{"formula": "Al2CS", "sg": "I-42d", "case": "B atom occupying a C lattice site", "xc": "r²SCAN with HSE06 band edges", "luminescence band width at 300 K for capture of a hole by the defect with charge -1 [eV]": 0.41}
{"formula": "wurtzite OZn", "case": "Ce atom occupying a Zn lattice site", "xc": "r²SCAN with HSE06 band edges", "remark": "further charges may be stable", "luminescence band width at 300 K for capture of a hole by the defect with charge +1 [eV]": 0.42}
{"formula": "rutile F2Mg", "sg": "P42/mnm", "case": "Li atom occupying a Mg lattice site", "xc": "hybrid DFT (HSE06)", "remark": "further charges may be stable", "emission bandwidth at 300 K for electron capture by a center of charge 0 [eV]": 0.80}
{"formula": "CaGeLi2O4", "sg": "I-42m", "case": "Ge antisite on the Li site", "xc": "r²SCAN with HSE06 band edges", "emission bandwidth at 300 K for electron capture by a center of charge +2 [eV]": 0.78}
{"formula": "O3ScY", "sg": "Ibca", "case": "Zr atom occupying a Sc lattice site, crystallographic site 8c, frac. coords. [0.46, 0, 0.25]", "xc": "hybrid DFT (HSE06)", "luminescence band width at 300 K for capture of a hole by the defect with charge 0 [eV]": 0.72}
{"formula": "X1-Lu2O5Si", "case": "Cl atom occupying an O lattice site, 4e Wyckoff site, (x, y, z) = (0.29, 0.06, 0.3)", "xc": "r²SCAN with HSE06 band edges", "luminescence band width at 300 K for capture of a hole by the defect with charge -1 [eV]": 0.85}
{"formula": "CuGaMg2S4", "sg": "I-42m", "case": "Cu vacancy", "xc": "r²SCAN with HSE06 band edges", "remark": "further charges may be stable", "emission bandwidth at 300 K for electron capture by a center of charge 0 [eV]": 0.28}
{"formula": "double perovskite MoO6Sr2Zn", "sg": "I4/m", "case": "Tb atom occupying a Sr lattice site", "xc": "r²SCAN with HSE06 band edges", "remark": "further charges may be stable", "luminescence band width at 300 K for capture of a hole by the defect with charge 0 [eV]": 0.59}
{"formula": "AlCuMg2Se4", "sg": "I-42m", "case": "Sc atom occupying a Mg lattice site", "xc": "r²SCAN with HSE06 band edges", "remark": "further charges may be stable", "luminescence band width at 300 K for capture of a hole by the defect with charge 0 [eV]": 0.28}
{"formula": "anatase (O2Ti)", "case": "C atom occupying an O lattice site", "xc": "r²SCAN with HSE06 band edges", "remark": "further charges may be stable", "luminescence band width at 300 K for capture of a hole by the defect with charge -2 [eV]": 0.58}
{"formula": "zinc-blende GaP", "sg": "F-43m", "case": "P antisite on the Ga site", "xc": "hybrid DFT (HSE06)", "emission bandwidth at 300 K for electron capture by a center of charge +2 [eV]": 0.31}
{"formula": "SiO2", "sg": "I-42d", "case": "Al on Si's site", "xc": "r²SCAN with HSE06 band edges", "remark": "further charges may be stable", "emission bandwidth at 300 K for electron capture by a center of charge 0 [eV]": 0.88}
{"formula": "kyanite-type Al2GeO5", "case": "Ga atom occupying a Ge lattice site, Wyck. 2i, x/a = 0.21, y/b = 0.7, z/c = 0.07", "xc": "r²SCAN with HSE06 band edges", "remark": "further charges may be stable", "emission bandwidth at 300 K for electron capture by a center of charge 0 [eV]": 0.77}
{"formula": "O7PbTi3", "sg": "P21/m", "case": "Tl atom occupying a Pb lattice site", "xc": "r²SCAN with HSE06 band edges", "emission bandwidth at 300 K for electron capture by a center of charge 0 [eV]": 0.61}
{"formula": "AlO6Y3", "sg": "Cmc21", "case": "Y vacancy, 8b (0.19, 0.39, 0.04)", "xc": "r²SCAN with HSE06 band edges", "emission bandwidth at 300 K for electron capture by a center of charge -2 [eV]": 0.65}
{"formula": "BaP8", "sg": "P-1", "case": "C atom occupying a P lattice site, Wyck. 2i, x/a = 0.1, y/b = 0.73, z/c = 0.96", "xc": "r²SCAN with HSE06 band edges", "emission bandwidth at 300 K for electron capture by a center of charge 0 [eV]": 0.27}
{"formula": "α-N4Si3", "case": "As in an interstitial position", "xc": "r²SCAN with HSE06 band edges", "remark": "further charges may be stable", "emission bandwidth at 300 K for electron capture by a center of charge +1 [eV]": 0.76}
{"formula": "zircon O4ScV", "case": "Cl atom occupying an O lattice site", "xc": "r²SCAN with HSE06 band edges", "remark": "further charges may be stable", "luminescence band width at 300 K for capture of a hole by the defect with charge 0 [eV]": 0.70}
{"formula": "spurrite CCa5O11Si2", "case": "B atom occupying a Si lattice site, 4e Wyckoff site, (x, y, z) = (0.44, 0.22, 0.37)", "xc": "r²SCAN with HSE06 band edges", "emission bandwidth at 300 K for electron capture by a center of charge 0 [eV]": 0.78}
{"formula": "BaSbO(BO3)", "sg": "Pnma", "case": "F on O's site, site 4c at 0.41 0.25 0.58", "xc": "r²SCAN with HSE06 band edges", "luminescence band width at 300 K for capture of a hole by the defect with charge -1 [eV]": 0.71}
{"formula": "ordered Mg0.75Zn0.25O", "sg": "Cmmm", "case": "O vacancy, Wyckoff position 4h (0.25, 0, 0.5)", "xc": "r²SCAN with HSE06 band edges", "remark": "further charges may be stable", "luminescence band width at 300 K for capture of a hole by the defect with charge +1 [eV]": 0.64}
{"formula": "ZnPtF6", "sg": "R-3", "case": "Pt on Zn's site", "xc": "r²SCAN with HSE06 band edges", "remark": "further charges may be stable", "emission bandwidth at 300 K for electron capture by a center of charge +1 [eV]": 0.49}
{"formula": "yavapaiite-type BaGe(PO4)2", "sg": "C2/m", "case": "C on O's site, site 8j at 0.02 0.25 0.32", "xc": "r²SCAN with HSE06 band edges", "remark": "further charges may be stable", "luminescence band width at 300 K for capture of a hole by the defect with charge -1 [eV]": 0.77}
{"formula": "2H delafossite AlCuO2", "case": "O self-interstitial", "xc": "r²SCAN with HSE06 band edges", "remark": "further charges may be stable", "luminescence band width at 300 K for capture of a hole by the defect with charge -1 [eV]": 0.44}
{"formula": "chalcopyrite CuGaSe2", "sg": "I-42d", "case": "Cu antisite on the Ga site", "xc": "DD-RSH-CAM", "luminescence band width at 300 K for capture of a hole by the defect with charge -2 [eV]": 0.22}
{"formula": "Na2O2Pd", "sg": "Immm", "case": "O self-interstitial", "xc": "r²SCAN with HSE06 band edges", "remark": "further charges may be stable", "luminescence band width at 300 K for capture of a hole by the defect with charge -1 [eV]": 0.42}
{"formula": "orthoenstatite MgO3Si", "case": "Mg vacancy, crystallographic site 8c, frac. coords. [0.14, 0.12, 0.51]", "xc": "r²SCAN with HSE06 band edges", "emission bandwidth at 300 K for electron capture by a center of charge -1 [eV]": 0.87}
{"formula": "LiInMo3O8", "sg": "P3m1", "case": "O vacancy, site 3d at 0.16 0.84 0.78", "xc": "r²SCAN with HSE06 band edges", "emission bandwidth at 300 K for electron capture by a center of charge +1 [eV]": 0.52}
{"formula": "CuRb2Se4Ta", "sg": "Fddd", "case": "Mg atom occupying a Cu lattice site", "xc": "r²SCAN+rVV10 with HSE06 band edges", "luminescence band width at 300 K for capture of a hole by the defect with charge 0 [eV]": 0.24}
{"formula": "BaS3Te", "sg": "Pnma", "case": "Cl atom occupying a S lattice site, crystallographic site 4c, frac. coords. [0.13, 0.25, 0.56]", "xc": "r²SCAN+rVV10 with HSE06 band edges", "luminescence band width at 300 K for capture of a hole by the defect with charge 0 [eV]": 0.49}
{"formula": "In4O9Sc2", "sg": "P-3c1", "case": "O self-interstitial", "xc": "r²SCAN with HSE06 band edges", "luminescence band width at 300 K for capture of a hole by the defect with charge -2 [eV]": 0.61}
{"formula": "CaO4Zn3", "sg": "Cm", "case": "Li atom occupying a Zn lattice site, site 2a: 0.24 0 0.89", "xc": "r²SCAN with HSE06 band edges", "emission bandwidth at 300 K for electron capture by a center of charge 0 [eV]": 0.48}